Simulation summary

Crystal  Symmetry  Functional  Volume of the unit cell (12 atoms) [Å³]
MoNb₂CN₂  I4/mmm  MACE-MPA-0 (machine-learned potential)  134.8